{"formula": "CsRbKSb", "sg": "F-43m", "xc": "PET-MAD-S 1.6+D3(BJ) (machine-learned potential)", "conventional cell volume (16 atoms) [Å³]": 645.3}